Computed values

PBEsol+DMFT run on Pd1 Pt1 Zn1 Zr1 in F-43m finished: maximum PM-phase persistent d-shell moment = 0.023 μ_B, largest instantaneous d-shell magnetic moment = 0.729 μ_B, m*/m_band = 1.006
r2SCAN run on Ag5Al in Pmmn finished: reflectivity at 450 nm = 62 %, reflectivity at 550 nm = 75 %, reflectivity at 633 nm = 87 %, reflectivity at 650 nm = 89 %
HSE06 run on Ag2 Cl6 Na3 in R-3m finished: calculated bandgap E_g for a single spin orientation = 4.78 eV
HSE06 run on Bi2 In1 Mg1 O6 in R3 finished: calculated band-gap energy = 0.86 eV
HSE06 run on Ag2 Cu7 in P-31m finished: calculated band-gap energy = 0.00 eV
r²SCAN+rVV10 run on Ga1 Sc6 Te5 in C2/m finished: mean interband ε″ (800–2500 nm) = 8.8
r2SCAN run on V₀.₇₆₇Mo₀.₂₃₃B in Cmcm, random mixed crystal finished: V/N = 9.3 Å³/atom
r2SCAN run on Ce2 Ge2 La1 Pd4 Si2 in Immm finished: number of 4f electrons per cerium atom in filled states = 1.1, occupied Ce 4f band centre relative to E_F = -0.38 eV, number of 4d electrons per palladium atom in filled states = 9.2, occupied Pd 4d band centre relative to E_F = -3.72 eV, number of 4s electrons per germanium atom in filled states = 1.3, occupied Ge 4s band centre relative to E_F = -8.53 eV
r2SCAN run on V2Ni9Cu in P4/mmm finished: elastic shear modulus = 101 GPa, Young's modulus of elasticity = 265 GPa
r2SCAN run on In1 O1 Sr1 Y2 in P4/mmm finished: lightness (L*) = 79, CIELAB a* (+ red, − green) = -2, CIELAB b* = 9, CIELAB chroma = 9
r²SCAN+rVV10 run on C13H18N2O4S in P-1 finished: effective mass of electrons at an angle of 4° to the crystallographic c axis = 10 m0, electron m* at 10° relative to the a axis = 34 m0
r2SCAN run on Cd1 F8 Hg2 Pb1 in I-4m2 finished: energy separation ΔE to the next valence band = 1.17 eV